- NiZr2Si3 in Fmmm: DFT-r2SCAN interband ε2 (3 eV) 18, interband ε2 (5 eV) 13
- C10H6O6 in C2/c, 0.5 GPa: r2SCAN-L theoretical band gap 2.4 eV
- In7Cl9 in Pa-3: r2SCAN+rVV10 mean Bader basin volume (In) 25.9 Å³, mean Bader basin volume (Cl) 28.5 Å³
- Ni2La5Si in I4/mcm: DFT-r2SCAN resistivity times mean free path along worst axis 47.5 ×10⁻¹⁶ Ω m²
- PtCsF6 in R-3m: DFT-HSE06 theoretical least direct gap 1.67 eV
- Hf3O3N2 in Cmcm: DFT-r2SCAN electron mass in the lightest direction 0.49 mₑ, electron mass in the heaviest direction 18.43 mₑ, electrons' distance to the next band at their edge 0.04 eV, electrons' least distance to the next band, among the states near their edge 0.00 eV, distance from the electrons' edge to the other spin's 0.00 eV, hole mass in the lightest direction 0.82 mₑ
- PaGaInCl6 in P-31c: r2SCAN+rVV10 shifted to the HSE06 gap refractive index at 589 nm (across c) 1.87, refractive index at 589 nm (along c) 1.81
- C26H22Cu3N8O10 in P-1: r2SCAN+rVV10 energy above hull 229 meV/atom, cohesive energy 5.08 eV/atom, density 2.00 g/cm³
- ZrS2Br2 in C2/m, sheet, 3 layers: SevenNet-0+D3(BJ) (machine-learned potential) cleavage energy 0.3 J/m2
- pyrochlore Lu2Ge2O7, electron transport: HSE06 with spin–orbit coupling Seebeck coefficient at 300 K (doping 1e+18 per cm³) -350 μV/K, Seebeck coefficient at 300 K (doping 1e+19 per cm³) -165 μV/K, Seebeck coefficient at 300 K (doping 1e+20 per cm³) -46 μV/K
- cubic AlAs, C_As: DFT-HSE06 transition level above valence band (0/-1) 0.10 eV, transition level below conduction band (0/-1) 2.00 eV
- MoSnMnO6 in P42nm: r2SCAN with spin–orbit coupling orbital moments (spins along c, Mn) -0.018 μB, orbital moments (spins along c, Mo) -0.035 μB, orbital moments (spins along a, Mn) -0.010 μB, orbital moments (spins along a, Mo) -0.032 μB
- AlGaMgSeS2Te in P1, biaxially strained by -1.6% in the (001) plane: r2SCAN+SOC energy relative to the unstrained cell 1.961 meV/atom, mean in-plane stress, positive in tension -0.785 GPa
- L12 Al3U, In_Al, 1 in every 24 substituted: DFT-r2SCAN (remark: not the ground state) density of states within about 0.4 eV of the Fermi level 0.725 states/eV per atom, spin polarisation near the Fermi level 42.06 %, net spin moment of the cell 21.16 μB, largest spin moment on one atom 2.294 μB
- Ni2BaAsP in I4mm: DFT-r2SCAN field gradient Vzz (Ba) -6.03 ×10²¹ V/m², field gradient's asymmetry (Ba) 0.00, quadrupole coupling size (Ba) 34.4 MHz, highest NQR line (Ba) 17.2 MHz, field gradient Vzz (Ni) 1.20 ×10²¹ V/m², field gradient's asymmetry (Ni) 0.01
- MgBa3Si2O8 in P-3: DFT-r2SCAN field gradient Vzz (Si) -2.30 ×10²¹ V/m², field gradient's asymmetry (Si) 0.22
- β-WP2(010) deposited on tetragonal MgSiAs2(100): r2SCAN+rVV10 (remark: this method failed a lab check: work of separation) work of separation 1.34 J/m²
- V2CAs2 in R-3m, ultrathin sheet, 1-layer-thick film: r2SCAN+D3(BJ) cleavage energy 0.5 J/m2
- Hg3BrF in Imm2: r2SCAN+rVV10 shifted to the HSE06 gap refractive index at 589 nm (along a) 2.45, refractive index at 589 nm (along b) 3.66, refractive index at 589 nm (along c) 2.37
- SnSc3 in I4/mmm: DFT-r2SCAN site moments (Sn) -0.03 μB
- Mg2AsI in R-3m: r2SCAN+rVV10 electron mass (in the ab plane) 0.29 m_e, electron mass (along c) 0.26 m_e
- Fm-3m PrH2(110) on Fm-3m PbS(100): r2SCAN+rVV10 (remark: this method failed a lab check: work of separation) work of separation 1.25 J/m²
- Ga4Ru4Sr3 in I-43m, (110) face, outermost layer Ga, subsurface 2 Sr and, on the other side, outermost layer Ru, subsurface SrRu2Ga2: DFT-r2SCAN mean surface energy 1.25 J/m², mean tensile surface stress averaged over directions 1.0 N/m
- Li4Mn3Sb(PO4)4 in P1: r2SCAN+U effective density of valence states at 300 K 2e+20 per cm³, distance to the next valence band of its spin 0.84 eV, distance to the valence top of the other spin 0.88 eV